Calculated properties

1. MnPd4Au2 [P1]: r²SCAN E_above_hull 17 meV atom⁻¹, cohesive energy (E_coh) 4.04 eV/atom, electronic DOS g(EF) 0.36 per eV per atom, γ_band 5.95 mJ/(mol K²), calculated density 13.26 g/cc, ΔEf with SOC -0.265 eV/atom
2. tetragonal ZrTaFe2 [P4/mmm, no. 123]: r²SCAN E_above_hull 116 meV atom⁻¹, cohesive energy (E_coh) 5.78 eV/atom, electronic DOS g(EF) 0.67 per eV per atom, γ_band 6.36 mJ/(mol K²), calculated density 10.48 g/cc, ΔEf with SOC -0.044 eV/atom
3. Ba3RuN3 [Cmcm]: r²SCAN E_above_hull 45 meV atom⁻¹, cohesive energy (E_coh) 4.46 eV/atom, electronic DOS g(EF) 0.18 per eV per atom, γ_band 3.01 mJ/(mol K²), calculated density 6.18 g/cc
4. hexagonal Ti3Ni2Cu3 [P-62m, no. 189]: r²SCAN E_above_hull 60 meV atom⁻¹, cohesive energy (E_coh) 4.59 eV/atom, electronic DOS g(EF) 0.52 per eV per atom, γ_band 9.84 mJ/(mol K²), calculated density 6.97 g/cc